Simulation summary

r2SCAN meta-GGA predicts that ZrCuGeAs (space group P4/nmm) has an enthalpy of formation of -0.59 eV per atom.
r2SCAN meta-GGA gives Mg2OS (space group Cm) an enthalpy of formation of -2.15 eV per atom.